Calculated properties

r2SCAN predicts that SrPd2P4 (No. 139) has a wavenumber of the lowest-lying optical phonon at the Brillouin zone centre (negative if imaginary) of 69.13 1/cm. HSE12s predicts that BaMgAg (P4/nmm) has a calculated band-gap energy of 0.00 eV.